## a-Al₂O₃-SiO₂-CaO (molar ratio 40.8:39.4:19.7)
r2SCAN+rVV10 results
remark: a learned potential made the glass
mass density ρ_m: 2.82 g/cm³

## GdPt₄In (F4̄3m)
r2SCAN results
crystallographic density D_x: 15.9 g/cm³

## Rh₃Al₂Sn (P4/mmm)
r2SCAN results
crystallographic density D_x: 9.22 g/cm³
E_hull (compound itself excluded from the hull): 99 meV atom⁻¹
cohesive energy: 5.30 eV/atom
D(E_F): 0.31 per eV per atom

## LaNiAsO (P4/nmm)
r2SCAN results
crystallographic density D_x: 6.87 g/cm³

## YGe₃N₅ (P2₁/c)
r2SCAN results
crystallographic density D_x: 5.42 g/cm³
E_hull (compound itself excluded from the hull): -17 meV atom⁻¹
cohesive energy: 4.99 eV/atom

## Cd₃ZnO₄ (R3m)
r2SCAN results
crystallographic density D_x: 6.419 g/cm³
average distance from each atom to its closest neighbor: 2.103 Å
a: 3.466 Å
lattice parameter c: 34.81 Å
average distance from the O site to its 4 nearest neighbors: 2.144 Å

## Ni₄Nb₂O₉ (P3̄c1)
r2SCAN+U results
crystallographic density D_x: 5.91 g/cm³
E_hull (compound itself excluded from the hull): 22 meV atom⁻¹

## Bi₆CrO₁₂ (R3̄)
r2SCAN results
remark: elastically unstable
crystallographic density D_x: 8.92 g/cm³

## MnRhGe (Ima2)
r2SCAN results
crystallographic density D_x: 8.66 g/cm³
E_hull (compound itself excluded from the hull): -84 meV atom⁻¹
cohesive energy: 4.71 eV/atom
D(E_F): 0.37 per eV per atom

## a-Si₀.₆₇Al₀.₂₅La₀.₀₈O₁.₅₅N₀.₁₉
a learned potential results
dens.: 2.844 g/cm³
atomic number density: 73.198 atoms/nm³
average cation coordination: 4.288

## K₂HfCl₄Br₂ (I4/m)
r2SCAN results
crystallographic density D_x: 3.436 g/cm³
average distance from each atom to its closest neighbor: 2.674 Å
a: 7.107 Å
lattice parameter c: 10.68 Å
average distance from the K site to its 12 nearest neighbors: 3.649 Å

## SrMgPd₂Zn₂ (P3̄m1)
r2SCAN results
crystallographic density D_x: 6.257 g/cm³
average distance from each atom to its closest neighbor: 2.737 Å
a: 4.405 Å
lattice parameter c: 7.194 Å
average distance from the Pd site to its 7 nearest neighbors: 2.686 Å

## Ca₈Mn₁₅SiBP₁₅ (P1)
r2SCAN results
crystallographic density D_x: 3.57 g/cm³
E_hull (compound itself excluded from the hull): 85 meV atom⁻¹
cohesive energy: 4.04 eV/atom

## Sc₅Pt₄Hg (P4/mmm)
r2SCAN results
crystallographic density D_x: 10.86 g/cm³
E_hull (compound itself excluded from the hull): 12 meV atom⁻¹
cohesive energy: 5.48 eV/atom
D(E_F): 0.59 per eV per atom

## AcF₃ (P6₃/mmc)
r2SCAN results
crystallographic density D_x: 7.78 g/cm³
E_hull (compound itself excluded from the hull): 12 meV atom⁻¹
cohesive energy: 6.11 eV/atom
expt.: AcF3 (hexagonal, P-3c1): density = 7.88 g/cm³ (298 K)

## Cs₃VSe₄ (I4̄3m)
r2SCAN results
crystallographic density D_x: 3.98 g/cm³
E_hull (compound itself excluded from the hull): 72 meV atom⁻¹
cohesive energy: 3.36 eV/atom

## NiTi₂V₂N₃ (P3)
r2SCAN results
crystallographic density D_x: 6.20 g/cm³
E_hull (compound itself excluded from the hull): 74 meV atom⁻¹
cohesive energy: 6.04 eV/atom
D(E_F): 0.56 per eV per atom

## Y₅SiTe₄ (C2/m)
r2SCAN+rVV10 results
crystallographic density D_x: 5.77 g/cm³
E_hull (compound itself excluded from the hull): 5 meV atom⁻¹
cohesive energy: 5.17 eV/atom
D(E_F): 0.39 per eV per atom

## Ba₄Bi₂O (I4mm)
r2SCAN+rVV10 results
crystallographic density D_x: 6.28 g/cm³
E_hull (compound itself excluded from the hull): -60 meV atom⁻¹
cohesive energy: 4.12 eV/atom

## La₂Te (I4/mmm)
PBEsol results
crystallographic density D_x: 7.35 g/cm³
E_hull (compound itself excluded from the hull): -15 meV atom⁻¹
D(E_F): 0.97 per eV per atom

## LuTiGe₄ (Amm2)
r2SCAN results
crystallographic density D_x: 7.904 g/cm³
average distance from each atom to its closest neighbor: 2.652 Å
a: 3.748 Å
length of lattice vector b: 3.777 Å
lattice parameter c: 15.23 Å
average distance from the Ti site to its 10 nearest neighbors: 2.803 Å

## Ca₃C₃Se (P6̄m2)
r2SCAN results
crystallographic density D_x: 2.94 g/cm³
E_hull (compound itself excluded from the hull): 95 meV atom⁻¹
cohesive energy: 5.29 eV/atom

## a-SiO₂-GeO₂-Al₂O₃ (molar ratio 57.9:32.8:9.3)
r2SCAN+rVV10 results
remark: a learned potential made the glass
dens.: 2.746 g/cm³
elastic modulus (E): 63.169 GPa
average cation CN: 4.039
average bond distance: 1.679 Å
formation energy relative to the pure elements: -2.588 eV/atom

## HgAs₂ (C2/m)
r2SCAN+rVV10 results
remark: elastically unstable
crystallographic density D_x: 7.30 g/cm³